At the OFR2 level, U₂CoPtSn in Pmc2₁, #26 shows a magnetization M of 0.54 μB/atom. According to DFT (r2SCAN), Sr2Ir3Ga9 in C2/c has an electric field gradient Vzz at Sr of -0.83 ×10²¹ V/m², a ηQ(Sr) of 0.69, an absolute value of eQV_zz/h at the strontium nucleus of 6.14 MHz and a highest Sr NQR frequency of 0.983 MHz. According to DFT (r2SCAN), NbFe₂Pt₈ in C2/m, #12 has a mean Bader atomic volume of niobium of 11.4 Å^3, a mean Bader atomic volume of iron of 9.8 Å^3 and a mean Bader atomic volume of platinum of 16.8 Å^3. According to r2SCAN+rVV10, Ba₅In₂Bi₆ in Pbam, #55 has an avg. Bader charge (Ba) of 1.27 e, an avg. Bader charge (In) of 0.19 e and an avg. Bader charge (Bi) of -1.13 e. At the hybrid DFT (HSE06) level, TiGeSi in C2/m, #12 shows a density of electronic states g(E) within roughly 0.2 eV on either side of the Fermi level of 0.362 states/eV per atom. In the lab, VO2.00 (alloy) shows a Debye temperature of 700 K (powder, calorimetric, from heat capacity at 150 K, semiconducting phase). According to DFT (PBEsol), VO2 in C2/m has a polycrystalline longitudinal sound velocity of 7.446 km/s, an isotropic aggregate VS of 3.927 km/s and a ΘD (elastic) of 604.8 K. According to r2SCAN's bands fitted to HSE06's (with spin-orbit coupling), AgCuO₂ in I4₁/a, #88 (temperature: 600, bands: hse06, carriers: holes, doping: 19) has an input bandgap (HSE06+SOC) of 1.04 eV. At the DFT (PBEsol) level, KInS₂ in R3m, #160 (remark: without LO-TO splitting) shows a highest-frequency Γ mode without LO–TO splitting of 282 cm^-1.